Calculated properties

| Crystal | Symmetry | System | Method | Remark | Result |
|---|---|---|---|---|---|
| LaYCu₂O₂S₂ | P4mm, no. 99 | p-type carriers | r²SCAN + SOC | - | maximum PF/τ at 300 K 12 ×10¹⁰ W/(m K² s); maximum PF/τ at 600 K 24 ×10¹⁰ W/(m K² s); maximum PF/τ at 900 K 35 ×10¹⁰ W/(m K² s) |
| CuAu-ordered InGaP2 | P-4m2 | holes | HSE06 + SOC | - | maximum PF/τ at 300 K 11 ×10¹⁰ W/(m K² s); maximum PF/τ at 600 K 36 ×10¹⁰ W/(m K² s); maximum PF/τ at 900 K 69 ×10¹⁰ W/(m K² s) |
| Ba(BF4)(PF6) | P-62m | holes | r²SCAN + SOC | The holes are so heavy that they may hop rather than move in bands, which the calculation assumes | maximum PF/τ at 600 K 2.0 ×10¹⁰ W/(m K² s); maximum PF/τ at 900 K 1.8 ×10¹⁰ W/(m K² s) |
| Li₂SrTa₂O₇ | I4/mmm, no. 139 | n-type conduction | HSE06 + SOC | - | maximum PF/τ at 300 K 6.9 ×10¹⁰ W/(m K² s); maximum PF/τ at 600 K 20 ×10¹⁰ W/(m K² s); maximum PF/τ at 900 K 33 ×10¹⁰ W/(m K² s) |
| CsAlSiO₄ | Pna2₁, no. 33 | n-type conduction | r²SCAN + SOC | - | maximum PF/τ at 300 K 2.7 ×10¹⁰ W/(m K² s); maximum PF/τ at 600 K 7.5 ×10¹⁰ W/(m K² s); maximum PF/τ at 900 K 14 ×10¹⁰ W/(m K² s) |
| K₂SiP₂ | Ibam, no. 72 | n-type conduction | r²SCAN + SOC | - | largest ratio of power factor to scattering time at 600 K with a thermopower of at least 100 μV/K in magnitude 24 ×10¹⁰ W/(m K² s) |
| BaCu₂SiS₄ | I222, no. 23 | n-type conduction | HSE06 + SOC | - | largest ratio of power factor to scattering time at 300 K with a thermopower of at least 100 μV/K in magnitude 2.8 ×10¹⁰ W/(m K² s); largest ratio of power factor to scattering time at 600 K with a thermopower of at least 100 μV/K in magnitude 9.3 ×10¹⁰ W/(m K² s); largest ratio of power factor to scattering time at 900 K with a thermopower of at least 100 μV/K in magnitude 21 ×10¹⁰ W/(m K² s) |
| SrPdTeO₆ | P312, no. 149 | p-type carriers | HSE06 + SOC | - | maximum PF/τ at 300 K 7.4 ×10¹⁰ W/(m K² s); maximum PF/τ at 600 K 16 ×10¹⁰ W/(m K² s); maximum PF/τ at 900 K 19 ×10¹⁰ W/(m K² s) |
| Al₈SbAs₇ | F4̄3m, no. 216 | n-type conduction | HSE06 + SOC | - | largest ratio of power factor to scattering time at 300 K with a thermopower of at least 100 μV/K in magnitude 2.0 ×10¹⁰ W/(m K² s); largest ratio of power factor to scattering time at 600 K with a thermopower of at least 100 μV/K in magnitude 9.5 ×10¹⁰ W/(m K² s); largest ratio of power factor to scattering time at 900 K with a thermopower of at least 100 μV/K in magnitude 38 ×10¹⁰ W/(m K² s) |
| BiCdSe₂I | C2/m, no. 12 | n-type conduction | r²SCAN + SOC | The undoped crystal's own electrons and holes change the coefficient by 10 μV/K or more up to 10¹⁸ per cm³ at 900 K, and the second set's often at heavier doping and lower temperature too. Those values hang on the gap, and on giving electrons and holes the same relaxation time. r2SCAN usually makes a gap too narrow. HSE06 gives these bands a gap of 1.58 eV | maximum PF/τ at 300 K 11 ×10¹⁰ W/(m K² s); maximum PF/τ at 600 K 18 ×10¹⁰ W/(m K² s); maximum PF/τ at 900 K 20 ×10¹⁰ W/(m K² s) |
| PbFCl-type HoSF | - | n-type conduction | r²SCAN + SOC | - | maximum PF/τ at 300 K 3.1 ×10¹⁰ W/(m K² s); maximum PF/τ at 600 K 8.6 ×10¹⁰ W/(m K² s); maximum PF/τ at 900 K 16 ×10¹⁰ W/(m K² s) |
| Sr₅CaAl₂O₈F₂ | Fmm2, no. 42 | p-type carriers | HSE06 + SOC | - | maximum PF/τ at 300 K 17 ×10¹⁰ W/(m K² s); maximum PF/τ at 600 K 29 ×10¹⁰ W/(m K² s); maximum PF/τ at 900 K 34 ×10¹⁰ W/(m K² s) |